## V2SiC in P6_3/mmc, hexagonal
DFT (r2SCAN) results
conventional cell volume: 89.36 Å³
number of atoms in the cell: 8
volume per atom: 11.17 Å³

## MgNa2SiSe4 in Fmm2, orthorhombic
DFT (PBEsol) results
conventional cell volume: 872.5 Å³
number of formula units Z: 4

## CuIrNi2Al4 in Pmm2
DFT (r2SCAN) results
conventional cell volume (Z = 1): 100.0 Å³
volume per atom: 12.50 Å³

## titanium dioxide-II in Pbcn, orthorhombic
SevenNet-0 (machine-learned potential) results
conventional cell volume: 126.0 Å³
number of atoms in the cell: 12

## Sc3AlN2 in P6_3/mmc, hexagonal
DFT (r2SCAN) results
conventional cell volume: 174.4 Å³
number of formula units Z: 2
volume per atom: 14.53 Å³

## Si5C7 in Cm
PET-MAD-S 1.6 (machine-learned potential) results
conventional cell volume: 253.9 Å³
number of atoms in the cell: 24

## rock-salt hafnium nitride
DFT (PBE) results
conventional cell volume (Z = 4): 94.46 Å³
volume per atom: 11.81 Å³

## Ca2AlNbO6 in P21/c
DFT (PBE) results
conventional cell volume (20 atoms): 226.6 Å³